At the r²SCAN+rVV10 level, Cs2OsO4 (Cmcm, orthorhombic) shows an electron density of states mass of 9.1 m_e, an effective density of conduction states at 300 K of 6.9e+20 per cm³, a distance to the next conduction band of its spin of 0.00 eV, a hole mass of 12 m_e, a hole density of states mass of 12 m_e and an effective density of valence states at 300 K of 1e+21 per cm³.
According to r²SCAN+rVV10, C28H20Cl6N4 (P-1, triclinic) has an electron density of states mass of 3.1 m_e, an effective density of conduction states at 300 K of 1.4e+20 per cm³, a distance to the next conduction band of 0.56 eV, a hole mass of 1.3 m_e, a hole density of states mass of 4.6 m_e and an effective density of valence states at 300 K of 2.5e+20 per cm³.
According to r²SCAN+U, Ba8Mn8O21 (Pm) has an electron density of states mass of 8.4 m_e, an effective density of conduction states at 300 K of 6.2e+20 per cm³, a distance to the next conduction band of its spin of 0.03 eV, a hole mass of 5.2 m_e, a hole density of states mass of 6.2 m_e and an effective density of valence states at 300 K of 3.8e+20 per cm³.
At the r²SCAN+rVV10 level, C12H8Br2CuN2O5 (P-1, triclinic) shows an electron density of states mass of 18 m_e, an effective density of conduction states at 300 K of 1.9e+21 per cm³, a distance to the next conduction band of its spin of 1.14 eV, a hole density of states mass of 17 m_e, an effective density of valence states at 300 K of 1.7e+21 per cm³ and a distance to the next valence band of its spin of 0.23 eV.
According to DFT (r2SCAN), BaGa2O(BO3)2 (R32, rhombohedral) has an electron density of states mass of 0.57 m_e, an effective density of conduction states at 300 K of 1.1e+19 per cm³, a distance to the next conduction band of 1.93 eV, a hole mass of 21 m_e, a hole density of states mass of 25 m_e and an effective density of valence states at 300 K of 3.2e+21 per cm³.
At the DFT (r2SCAN) level, Sr2YGaS5 (Cmc21, orthorhombic) shows an electron density of states mass of 0.47 m_e, an effective density of conduction states at 300 K of 8e+18 per cm³, a distance to the next conduction band of 0.25 eV, a hole mass of 1.2 m_e, a hole density of states mass of 1.5 m_e and an effective density of valence states at 300 K of 4.5e+19 per cm³.
According to DFT (r2SCAN), EuAl3(BO3)4 (C2) has an electron density of states mass of 14 m_e, an effective density of conduction states at 300 K of 1.3e+21 per cm³, a distance to the conduction bottom of the other spin of 3.90 eV, a hole mass of 7.1 m_e, a hole density of states mass of 3.6 m_e and an effective density of valence states at 300 K of 1.7e+20 per cm³.
According to r²SCAN+U, Cs2UCl6 (P-3m1, trigonal) has an electron density of states mass of 11 m_e, an effective density of conduction states at 300 K of 9.6e+20 per cm³, a distance to the next conduction band of its spin of 0.00 eV, a distance to the conduction bottom of the other spin of 0.92 eV, a hole mass of 14 m_e and a hole density of states mass of 5.3 m_e.
According to r²SCAN+rVV10, C22H27CoO6Ti (P1, triclinic) has an electron density of states mass of 15 m_e, an effective density of conduction states at 300 K of 1.4e+21 per cm³, a distance to the next conduction band of 0.66 eV, a hole density of states mass of 27 m_e, an effective density of valence states at 300 K of 3.5e+21 per cm³ and a distance to the next valence band of 0.02 eV.
At the r²SCAN+rVV10 level, SrSnSe2 (Cm, monoclinic) shows an electron density of states mass of 0.51 m_e, an effective density of conduction states at 300 K of 9.3e+18 per cm³, a distance to the next conduction band of 0.37 eV, a hole mass of 0.15 m_e, a hole density of states mass of 0.24 m_e and an effective density of valence states at 300 K of 2.9e+18 per cm³.
According to r²SCAN+rVV10, Rb3HS (P-1, triclinic) has an electron density of states mass of 1.9 m_e, an effective density of conduction states at 300 K of 6.7e+19 per cm³, a distance to the next conduction band of 0.25 eV, a hole mass of 7.3 m_e, a hole density of states mass of 7.9 m_e and an effective density of valence states at 300 K of 5.5e+20 per cm³.
At the DFT (r2SCAN) level, KMoSbO5 (P21/c, monoclinic) shows an electron density of states mass of 8.6 m_e, an effective density of conduction states at 300 K of 6.3e+20 per cm³, a distance to the next conduction band of 0.00 eV, a hole mass of 9.9 m_e, a hole density of states mass of 11 m_e and an effective density of valence states at 300 K of 9.2e+20 per cm³.
According to DFT (r2SCAN), TbY3S6 (P21/m, monoclinic) has an electron density of states mass of 0.93 m_e, an effective density of conduction states at 300 K of 2.2e+19 per cm³, a distance to the next conduction band of 0.53 eV, a hole mass of 0.80 m_e, a hole density of states mass of 1.1 m_e and an effective density of valence states at 300 K of 3.1e+19 per cm³.
At the DFT (r2SCAN) level, Tl2TiF6 (P-3m1) shows an electron density of states mass of 16 m_e, an effective density of conduction states at 300 K of 1.5e+21 per cm³, a distance to the next conduction band of 0.00 eV, a hole mass of 1.8 m_e, a hole density of states mass of 4.6 m_e and an effective density of valence states at 300 K of 2.5e+20 per cm³.
According to r²SCAN+rVV10, Rb4DyHo3Se8 (R-3m, rhombohedral) has an electron density of states mass of 1.3 m_e, an effective density of conduction states at 300 K of 3.7e+19 per cm³, a distance to the next conduction band of 0.00 eV, a hole mass of 0.69 m_e, a hole density of states mass of 1.4 m_e and an effective density of valence states at 300 K of 4.2e+19 per cm³.
At the DFT (r2SCAN) level, KNaTiO3 (C2/c) shows an electron density of states mass of 5.8 m_e, an effective density of conduction states at 300 K of 3.5e+20 per cm³, a distance to the next conduction band of 0.41 eV, a hole mass of 2.8 m_e, a hole density of states mass of 4.2 m_e and an effective density of valence states at 300 K of 2.2e+20 per cm³.